First-principles data

1. monoclinic LiBaMg<sub>11</sub> (C2/m, No. 12): r2SCAN+rVV10 unit cell volume (Z = 2) 650.8 Å³
2. LaTaO4 (P2/c): MS1 unit cell volume (12 atoms) 166.6 Å³
3. orthorhombic Ti<sub>3</sub>B<sub>4</sub> (Immm, No. 71): r²SCAN unit cell volume 135.5 Å³, number of formula units Z 2
4. tetragonal Sc<sub>4</sub>CuAuAg<sub>6</sub> (I4mm, No. 107): vdW-DF3-opt1 unit cell volume (Z = 2) 425.0 Å³
5. famatinite-type InGa<sub>3</sub>N<sub>4</sub>: GGA-PBEsol unit cell volume 196.8 Å³, number of formula units Z 2
6. germanium: rSCAN unit cell volume 183.1 Å³, number of atoms in the cell 8
7. monoclinic C<sub>9</sub>H<sub>6</sub>Cl<sub>2</sub>N<sub>2</sub>S (P2<sub>1</sub>/c, No. 14): r2SCAN+rVV10 unit cell volume 957.6 Å³, number of formula units Z 4, volume per atom 11.97 Å³
8. tetragonal Li<sub>2</sub>CaMg<sub>2</sub>Cd<sub>5</sub> (P4/mmm, No. 123): GGA-PBEsol unit cell volume (Z = 1) 204.3 Å³